Ba12Zn11PdZr2S28 in Fmm2 / r²SCAN, without spin-orbit coupling, at 300 K / m*_DOS,e 2.73 m_e / DOS effective mass md* for holes 5.91 m_e